First-principles data

Co4LuY3 (No. 8) was studied in DFT-HSE06, where its calculated bandgap energy equals 0.00 eV. Within r2SCAN+U, GeMnO6Te (No. 163) is found to have a calculated bandgap energy of 2.36 eV. Within r2SCAN with HSE06 band edges, Nb3Rh in contact with GaAs(110) (remark: this method failed its lab check) is found to have an electron injection barrier of 0.51 eV and a hole injection barrier of 0.72 eV. Within r2SCAN+rVV10, Br2ClI3K6 (No. 12) is found to have a main component V_zz of the EFG tensor at Br of -2.38 ×10²¹ V/m², a (V_xx − V_yy)/V_zz at the Br site of 0.00, an abs(C_Q) for Br of 17.8 MHz, a highest-frequency Br NQR line of 8.90 MHz, a main component V_zz of the EFG tensor at Cl of -0.71 ×10²¹ V/m² and a (V_xx − V_yy)/V_zz at the Cl site of 0.02. Within DFT-r2SCAN, La3Ni4Si4 (No. 71) is found to have an interband part of Im ε(ω) at a photon energy of 0.5 eV of 61, an interband part of Im ε(ω) at a photon energy of 0.75 eV of 39, an interband part of Im ε(ω) at a photon energy of 1 eV of 30, an interband part of Im ε(ω) at a photon energy of 1.25 eV of 21, an interband part of Im ε(ω) at a photon energy of 1.5 eV of 15 and an interband part of Im ε(ω) at a photon energy of 2 eV of 12. The (10-11) face of F6NiSrZn (No. 163) (terminated by F (out of SrF2) over Zn, F, F, F and Ni, from the bulk band edges) was studied in DFT-HSE06, where its E_vac − E_VBM equals 8.40 eV. Within r2SCAN+rVV10, BiSbTe3 (No. 11) is found to have a C46 of 6.0 GPa. Within SevenNet-l3i5 (machine-learned potential), AgAuPd2Si4Sr2 (No. 21) is found to have a Voigt–Reuss–Hill shear modulus of 30.61 GPa, an E_Hill of 82.24 GPa, a ν (Hill average) of 0.343, a polycrystalline longitudinal elastic wave velocity v_l of 4.326 km/s, an aggregate shear-wave velocity V_S of 2.113 km/s and a Debye temperature from elastic wave velocities of 262.5 K. Within EAM (force field), ZrAu2Al (P63/mmc) (-2.4% biaxial strain in the (0001) plane) is found to have a volume per atom of 19.7 Å³ per atom. Within DFT-r2SCAN, AlNi16Sr2 (No. 160) is found to have a formation enthalpy of -0.05 eV atom⁻¹. An antimony-on-sulfur antisite in stibnite S3Sb2 (No. 62) (4c (0.38, 0.25, 0.56)) was studied in DFT-HSE06, where its trap level E_t − E_v (+/3+) equals 0.76 eV, its trap depth E_c − E_t (+/3+) equals 1.07 eV, its trap level E_t − E_v (-/+) equals 1.10 eV and its trap depth E_c − E_t (-/+) equals 0.74 eV. K2ThSi3O9 (P63/m) was studied in DFT-r2SCAN, where its per-atom electron population of the occupied Si(3p) states equals 0.9, its silicon 3p band centre (filled states only, valence band top at zero) equals -3.94 eV, its per-atom electron population of the occupied O(2p) states equals 5.1 and its oxygen 2p band centre (filled states only, valence band top at zero) equals -2.16 eV. Within DFT-r2SCAN, Cr3SSe3 (No. 8) is found to have a mean vibrational wavenumber of the Cr sublattice of 200 cm⁻¹, a mean vibrational wavenumber of the Se sublattice of 150 cm⁻¹ and a mean vibrational wavenumber of the S sublattice of 251 cm⁻¹. Ca2In3Zn (No. 25) was studied in DFT-r2SCAN, where its shear modulus equals 30.6 GPa, its Young's modulus (Y) equals 74.3 GPa, its transverse contraction ratio equals 0.22, its calculated density equals 5.33 g/cc, its bulk modulus B equals 39.7 GPa and its A^U equals 0.72. CdNaO4P (No. 62) (600 K) was studied in DFT-r2SCAN, where its phonon thermal conductivity equals 1.6 W/m-K, its κ_L (isotopically pure) equals 1.6 W/m-K, its phonon thermal conductivity for a grain size of 100 nm equals 1.4 W/m-K, its phonon thermal diffusivity D_ph equals 0.55 mm²/s, its isochoric heat capacity Cv equals 2.90 MJ/(m³ K) and its anharmonic phonon line width in % of frequency (heat-capacity-weighted average) equals 7.2. Within DFT-r2SCAN, the (201) face of GaRbSe2 (No. 140) is found to have a surface energy of 0.27 J/m².